First-principles data

At the r2SCAN+rVV10 level, bcc tungsten(100) on a neodymium antimonide (100) substrate shows a work of separation of 3.59 J/m², a shortest distance across of 2.90 Å and a contact potential of 0.466 eV.
According to r2SCAN+rVV10, diplatinum silicide (101) on a cadmium fluoride (110) substrate (remark: this method failed a lab check: work of separation) has a work of separation of 0.89 J/m².